First-principles data

formula	theory	E − E_start [eV]
Si: the Si(001) surface with 2 F added, structure 4ecd0e	PBEsol	-0.18